1. WCo2Pt (I-4m2), spins alternating (100) planes: r²SCAN calculated Eg 0.00 eV
2. Ag2Ga2Te3Se (C2), Fe on Ga's site, in the growth that favours it most: r²SCAN+rVV10 with HSE06 band edges E_form (EF at midgap) 0.34 eV
3. Y5In2Ge2 (Cmce): r²SCAN Y 4d contribution to N(EF) in states per eV per Y atom 0.75, In 5s contribution to N(EF) in states per eV per In atom 0.040, In 5p contribution to N(EF) in states per eV per In atom 0.78, Ge 4s contribution to N(EF) in states per eV per Ge atom 0.013, Ge 4p contribution to N(EF) in states per eV per Ge atom 0.14
4. Co2Na7O6 (#15): rev-vdW-DF2 calculated Eg 0.00 eV
5. CaLiO5Pu (#15): r²SCAN+U occupation n_6d per Pu atom 1.7, centroid of the occupied Pu 6d PDOS (E_VBM = 0) -3.50 eV, occupation n_5f per Pu atom 4.7, centroid of the occupied Pu 5f PDOS (E_VBM = 0) -1.99 eV, occupation n_2p per O atom 4.6, centroid of the occupied O 2p PDOS (E_VBM = 0) -2.25 eV
6. PtSn2Sr (#71): r²SCAN CIELAB lightness L* 74, a* coordinate in CIELAB color space 1, colour coordinate b* 2, chroma in the CIE L*a*b* colour space 2
7. Au3In5Sc2 (#36): r²SCAN Sc 3d contribution to N(EF) in states per eV per Sc atom 0.74, Au 5d contribution to N(EF) in states per eV per Au atom 0.050, In 5s contribution to N(EF) in states per eV per In atom 0.037, In 5p contribution to N(EF) in states per eV per In atom 0.21
8. a-BC:H (5 at.% B, 48 at.% C and 47 at.% H, ρ = 1.763 g/cm³): r²SCAN+rVV10 (remark: a learned potential made the glass) modulus of elasticity 111 GPa, average CN 3.55, average bond distance 1.509 Å, formation energy 0.0863 eV atom⁻¹, p 7.9 GPa
9. Mg5B2 (P-6m2): r²SCAN mean atomic volume 16.7 A^3/atom
10. InNa3O8P2 (#12): r²SCAN energy above the convex hull 0.0 meV/atom, cohesive energy (E_coh) 4.89 eV atom⁻¹, density 3.74 g/cc
11. Cr2FeSe4(010) surface (#12), thickness t = 9.0 Å: HSE06 surface electron affinity χ 4.91 eV
12. IGZO (#160): LDA orientationally averaged effective hole mass (harmonic average) 1.006 mₑ
13. Y4GeN3 (P63/mmc): r²SCAN electric field gradient Vzz at Ge -24.6 ×10²¹ V/m², germanium electric field gradient (EFG) asymmetry parameter 0.00, unsigned quadrupole coupling constant (QCC) of Ge 117 MHz, highest NQR transition frequency for Ge 19.4 MHz
14. Sc3CuAl3Si2 (P-62m): r²SCAN electric field gradient Vzz at Si -2.55 ×10²¹ V/m², silicon electric field gradient (EFG) asymmetry parameter 0.00
15. SrCaNi2C2 (Fmmm): r²SCAN density 4.434 g/cc, average nearest-neighbor distance ⟨dNN⟩ 2.078 Å, lattice parameter a 7.204 Å, cell parameter along the b axis 7.210 Å, c lattice constant 15.52 Å, average distance d_avg from Ca to the 4 nearest atoms 2.617 Å
16. La3Zn (P4/mmm): r²SCAN CIELAB lightness L* 84, a* coordinate in CIELAB color space -1, colour coordinate b* -3, chroma in the CIE L*a*b* colour space 3
17. C10H6N8 (#14): r²SCAN+rVV10 shifted to the HSE06 gap n (λ = 589 nm, E at 18° to c) 1.63, refractive index nb at 589 nm 1.92, refractive index for 589 nm light polarised at an angle of 20° to the a-axis 2.29
18. IrPt5V2 (#38): r²SCAN DOS(EF) (with SOC) 0.97 per eV per atom, E_coh (SOC) 5.63 eV atom⁻¹
19. F6HgLi2Mg (#146), uniaxial strain ε = +1% along [0001]: HSE06+BSE EB of the lowest-lying direct exciton 1.418 eV, lowest dipole-allowed exciton energy 3.671 eV, index of refraction at 589 nm (excitons included) 1.638
20. AgAlSeS (Cc), Mg on Al's site, in the growth that favours it most: r²SCAN with HSE06 band edges formation energy in the 0 charge state with the Fermi level at the valence band maximum 1.44 eV, formation energy in the -1 charge state with the Fermi level at the valence band maximum 1.63 eV
21. F6LiNiSr (#163): r²SCAN+U phonon cut-off frequency ν_max 579 cm^-1, mean phonon frequency 270 cm^-1, TD derived from the average phonon frequency 518 K, widest gap in the phonon density of states 18 cm^-1, zero-point energy 50.2 meV/atom, cV(298 K) 0.713 kJ/(kg K)
22. ilmenite-type calcium tin oxide, +0.75% shear, axes [0001] and [1-100]: HSE06 calculated smallest valence-to-conduction band gap at the same k-point 5.108 eV, E(ε) − E(0) 0.137 meV/atom, shear stress component 0.445 GPa
23. Cd4Cu4S7Se (#156): PBEsol (remark: without LO-TO splitting) top zone-centre optical mode 317 cm^-1
24. C8H24F6N2Tc (#148): r²SCAN+rVV10 modulus of rigidity 5.1 GPa, modulus of elasticity 13.9 GPa, Poisson ratio 0.37, density 1.71 g/cc, inverse volume compressibility 17.5 GPa, A^U 0.44